Formula; Symmetry; System; Functional; Result
MnCoRuSn; F-43m; -; DFT-HSE06; computed E_gap 0.0 eV
Fr5AuPoO2; P4/mmm; -; r2SCAN+rVV10 shifted to the HSE06 gap; "computed blueshift of the absorption onset from the bandgap 0.90 eV; direct absorption onset at α = 10 μm⁻¹ 3.17 eV; α at 589 nm (direct transitions only) 0.035 per μm; η_max of an ideal 0.5 μm thick solar cell (direct transitions only) 7.5 %"
LaBiSb2; P4/mmm; 121Sb Mössbauer spectrum; r2SCAN+rVV10; "Sb isomer shift relative to InSb -2.05 mm/s; nuclear quadrupole coupling constant of antimony -15.69 mm/s; zz component of the Sb electric-field-gradient tensor in its principal axis system 35.8 ×10²¹ V/m²; antimony electric field gradient (EFG) asymmetry parameter 0.23"
K2GeSe4; P21/c; -; r2SCAN+rVV10; "hole effective mass perpendicular to the ab plane 2.0 m0; mh* along b 4.6 m0; m*h,a 8.6 m0"